1. intermetallic PaHfRu₂ (space group Fm3̄m): DFT-r2SCAN (remark: the magnetic order is undecided) maximum on-site magnetic moment 0.21 Bohr magnetons, magnetisation μ0M 0.08 T, abs(P(EF)) 25 %, energy by which FM order is favored over the best competing order 1.7 meV per magnetic atom
2. intermetallic Th₂Ir (space group P6/mmm), (213̄0) facet: r2SCAN+rVV10 E_surf 1.01 J/m²
3. intermetallic Li₂Pd (space group Fm3̄m): optB86b-vdW formation energy from the elements -0.10 eV/atom
4. niobium palladium phosphide (Nb₅Pd₄P₄) (space group I4/m): r2SCAN+rVV10, from the Fermi surface average plasma frequency 2.62 eV
5. W₂O₅Cl₂ (space group Fmm2): r2SCAN+D4 calculated Kane energy EP of the lowest direct interband transition 1.58 eV
6. intermetallic Pt₂Cu₃ (space group P3̄m1): DFT-PBEsol formation energy from the elements 0.16 eV/atom
7. CsLu2BiSe6 (space group Cm): r2SCAN with spin-orbit coupling r2SCAN spin splitting at the valence band maximum 12 meV, r²SCAN spin-splitting energy ΔE at the CBM 0.000 meV, Rashba parameter at the conduction band minimum (r2SCAN) 0.06 eV Å, single-axis share of the spin texture at the conduction band minimum in r²SCAN 81 %, r²SCAN-calculated overall uniaxial share of spin polarisation at the conduction band edge 81 %
8. intermetallic YTh (space group P4/mmm): PBEsol with the coupling to phonons linear specific heat coefficient 10.18 mJ/(mol K²)